First-principles data

[r2SCAN+U] CrF₃ (chromium(III) fluoride) (space group R-3c): spin moment of Cr = 2.40 μB [measured: ordered moment = 3 μB (rhombohedral VF3 type, for Cr, neutron diffraction)]